Calculated properties

TlIn$_{3}$S$_{3}$ [#58] (temperature: 300, mass of: Tl, mass: 114.8) was studied in Boltzmann equation in r2SCAN+rVV10, with Tl's mass set to 114.8, where its mean lattice thermal conductivity at 300 K by the Boltzmann equation in r2SCAN, with one element's mass changed equals 1.42 W/(m K), its lattice thermal conductivity in its best direction at 300 K by the Boltzmann equation in r2SCAN, with one element's mass changed equals 2.28 W/(m K), its lattice thermal conductivity in its worst direction at 300 K by the Boltzmann equation in r2SCAN, with one element's mass changed equals 0.79 W/(m K), its ratio of the best direction's lattice thermal conductivity to the worst's at 300 K by the Boltzmann equation in r2SCAN, with one element's mass changed equals 2.87, its mean lattice thermal conductivity with one isotope of each element at 300 K by the Boltzmann equation in r2SCAN, with one element's mass changed equals 1.43 W/(m K) and its mean width of the phonons, as a share of their frequency, at 300 K by the Boltzmann equation in r2SCAN, with one element's mass changed equals 2.47 %.

Within DFT (PBEsol), Pd$_{3}$Cd [#221] is found to have a bulk modulus of 169 GPa.

Within r2SCAN meta-GGA, the (010) face of SnGeO$_{4}$ [#65] (top layer O, then SnGeO$_{2}$) is found to have an outer atoms move out from slab middle (O) of 0.07 Å.

Within HSE06 hybrid DFT, BaGdGe$_{2}$ [#63] is found to have a calculated band gap of 0.0 eV.

Electrons in LaYO2 [R-3m] was studied in HSE06 + SOC, where its Seebeck coefficient at 900 K (doping 1e+18 per cm³) equals -15 μV/K, its Seebeck coefficient at 900 K (doping 1e+19 per cm³) equals -16 μV/K, its Seebeck coefficient at 900 K (doping 1e+20 per cm³) equals -26 μV/K and its Seebeck coefficient at 900 K (doping 1e+21 per cm³) equals -72 μV/K.

The Si$_\text{La}$–Zr$_\text{La}$ complex in A-La$_{2}$O$_{3}$ was studied in HSE06 hybrid DFT (remark: the host may rearrange around Si_La–Zr_La(-2)), where its net spin moment (charge -2) equals 0 μB.

BaRh$_{2}$Sn$_{2}$ [#70] was studied in r2SCAN meta-GGA, where its states at the Fermi level per eV per atom of its element (Ba 5d) equals 0.42, its states at the Fermi level per eV per atom of its element (Rh 4d) equals 0.80, its states at the Fermi level per eV per atom of its element (Sn 5s) equals 0.045 and its states at the Fermi level per eV per atom of its element (Sn 5p) equals 0.50.

Th$_{2}$Fe$_{17}$ [#166] was studied in r2SCAN meta-GGA, where its bulk modulus equals 139 GPa.

Within r2SCAN+rVV10, a hole trapped by its own lattice distortion in Zn$_{2}$TeSe [#160] (remark: no self-trapped carrier was found) is found to have a trapping energy of 0.00 eV.

Ti$_{3}$Ir$_{2}$In$_{3}$ [#189] was studied in r2SCAN meta-GGA, where its colour CIELAB (L*) equals 79, its colour CIELAB (a*) equals 1, its colour CIELAB (b*) equals 4 and its colour CIELAB (C*) equals 4.

Within r2SCAN+rVV10, Na$_{5}$Ce$_{3}$Se$_{8}$ [#166] is found to have a magnetisation of 0.028 T and a spin polarisation at Fermi level of 100 %.

Ca2SiO3(OH)2 [Pbca] was studied in r2SCAN meta-GGA, where its mean Bader basin volume (Ca) equals 12.1 Å³, its mean Bader basin volume (H) equals 2.0 Å³, its mean Bader basin volume (Si) equals 2.9 Å³ and its mean Bader basin volume (O) equals 16.8 Å³.

Within r2SCAN meta-GGA, CuAu-ordered CuInS2 [P-4m2] is found to have a mean electronic permittivity of 9.06. Measurements on CuInS2 (I-42d) find an electronic permittivity of 6.3 (298 K, from refractive index squared).

Ag$_{4}$SiO$_{4}$ [#86] was studied in r2SCAN meta-GGA, where its highest polar longitudinal frequency equals 920 cm-1.

Ca$_{3}$Al$_{2}$(SeO$_{3}$)$_{6}$ [#167] (temperature: 600 K) was studied in r2SCAN meta-GGA, where its lattice thermal conductivity (a) equals 1.9 W/(m K), its lattice thermal conductivity (b) equals 1.9 W/(m K) and its lattice thermal conductivity (c) equals 1.5 W/(m K).

GaB$_{3}$N$_{2}$Sb$_{2}$ [#6] was studied in r2SCAN+rVV10, where its energy of formation equals 0.3 eV per atom.

Within GFN1-xTB (tight binding), InAl$_{4}$NAs$_{4}$ [#160] is found to have a volume of 20 Å³ per atom.

Within r2SCAN + SOC, CoPSe [#61] (remark: The undoped crystal's own electrons and holes change the coefficient by 10 μV/K or more up to 10¹⁹ per cm³ at 900 K, and the second set's often at heavier doping and lower temperature too. Those values hang on the gap, and on giving electrons and holes the same relaxation time. r2SCAN usually makes a gap too narrow) is found to have a undoped carriers of each sign (600 K) of 4.1e+16 per cm³ and a undoped carriers of each sign (900 K) of 1.5e+18 per cm³.

BeHg$_{3}$TeS$_{3}$ [#160] was studied in PET-OMat-S (machine-learned potential), where its volume equals 26 Å³ per atom.

La3MgRh8 [R3m] was studied in r2SCAN meta-GGA, where its absorption of a small sphere in water (400 to 700 nm) equals 14 μm²/μm³ and its absorption of a small sphere in water (700 to 1350 nm) equals 3.6 μm²/μm³.

Within r2SCAN meta-GGA, CaMnRuSi2 [I-4m2] is found to have a lattice constant a of 4.006 Å and a lattice constant c of 10.42 Å.

Within HSE06+D3(BJ), WHfS$_{4}$ [#35] is found to have a calculated band gap of 0.0 eV.

Sr$_{6}$SnO$_{8}$ [#225] (element: O) was studied in r2SCAN meta-GGA, where its mean screening shift of O 1s equals 1.62 eV.

CaFe$_{2}$(P$_{2}$O$_{7}$)$_{2}$ [#2] was studied in HSE06 hybrid DFT, where its electronic permittivity equals 3.04, its refractive index equals 1.74, its birefringence equals 0.076, its reflectance below the gap equals 0.074 and its electronic polarisability equals 24.4 Å³ per formula unit.

Within DFT (PBEsol), rock-salt SnSb [#225] is found to have a bulk modulus of 60 GPa.

alpha-Li$_{3}$BO$_{3}$ was studied in HSE06 hybrid DFT, where its calculated band gap equals 7.3 eV.

Within HSE06 hybrid DFT, MgCd3Te4 [I-42m] is found to have a lattice constant a of 6.538 Å, a lattice constant c of 13.07 Å, a density of 5.182 g/cm³, a mean distance to the nearest neighbour of 2.815 Å and a mean distance from Te to its 4 nearest neighbours of 2.831 Å.

In$_{6}$N$_{4}$PAs [#156] (P = 2 GPa) was studied in OFR2, where its calculated band gap equals 0.0 eV.

Within r2SCAN meta-GGA, CdTeF$_{6}$ [#148] is found to have a nearest neighbours (Te–F) of 2.08 Å and a nearest neighbours (Cd–F) of 2.23 Å.

Within r2SCAN+U, YVW$_{2}$O$_{8}$ [#13] is found to have a bulk modulus of 177 GPa.

Within DFT-LDA, Zr$_{3}$MnO [#221] (uniaxial [110] strain of -3%) is found to have a net moment of 0.5 μB per atom.

Within HSE06 + SOC, holes in ZnGeSe2 [P3m1] is found to have a Seebeck coefficient at 300 K (doping 1e+18 per cm³) of 521 μV/K, a Seebeck coefficient at 300 K (doping 1e+19 per cm³) of 323 μV/K, a Seebeck coefficient at 300 K (doping 1e+20 per cm³) of 140 μV/K and a Seebeck coefficient at 300 K (doping 1e+21 per cm³) of 44 μV/K.